| crystal | space group | theory | Re εr at 633 nm wavelength | optical dielectric constant (imaginary part, 633 nm) |
|---|---|---|---|---|
| La2GaSi | Amm2, no. 38 | DFT (r2SCAN) | 6.9 | 17 |
| LaIr2AlB | Cmcm | DFT (r2SCAN) | 1.1 | 16 |
| Sc2WRh5B2 | P4/mbm, no. 127 | DFT (r2SCAN) | 7.2 | 17 |
| BaAg3Ga | Imma, no. 74 | DFT (r2SCAN) | -6.5 | 17 |
| Nb2V3B6 | Cmmm, no. 65 | DFT (r2SCAN) | 1.9 | 22 |
| UCu2P2 | P-3m1 | DFT (r2SCAN) | 9.2 | 17 |
| Ba4InNb3O12 | Im-3m | DFT (r2SCAN) | 2.9 | 0.13 |
| Sc3CuAu2In3 | P-62m | DFT (r2SCAN) | -2.6 | 22 |
| HfTiCuAu | P4mm, no. 99 | DFT (r2SCAN) | 12 | 28 |
| CuMnS2 | P-4m2, no. 115 | DFT (r2SCAN) | 2.5 | 0.55 |
| LaYRh4Sn2 | P-6m2, no. 187 | DFT (r2SCAN) | -3.4 | 17 |
| Sr2Au3ZnIn4 | P-4m2, no. 115 | DFT (r2SCAN) | -15 | 20 |
| HfZrCu | P4/mmm, no. 123 | DFT (r2SCAN) | -0.64 | 21 |
| CaNbRu2 | P4/mmm, no. 123 | DFT (r2SCAN) | 7.5 | 23 |
| Y4ScAg | P4/mmm, no. 123 | DFT (r2SCAN) | -0.36 | 15 |
| Cu2Ag3 | C2/m, no. 12 | DFT (r2SCAN) | -14 | 3.7 |
| Ag2AuZnGa | P2_1/m, no. 11 | DFT (r2SCAN) | -13 | 20 |
| LiY2Ti2O5S2 | Immm, no. 71 | DFT (r2SCAN) | 4.6 | 0.13 |
| Hf2BC | Cmcm | DFT (r2SCAN) | 9.1 | 16 |
| La3ScNi8 | R3m | DFT (r2SCAN) | -0.69 | 27 |
| Hf3Al2 | P42/mnm | DFT (r2SCAN) | -0.42 | 14 |
| SrLa2GaN | P4/mmm, no. 123 | r2SCAN+rVV10 | 1.8 | 19 |
| Ca2AgSi3 | Fmmm, no. 69 | DFT (r2SCAN) | 14 | 12 |
| Pd3AuSn2 | P-3m1 | DFT (r2SCAN) | -7.1 | 12 |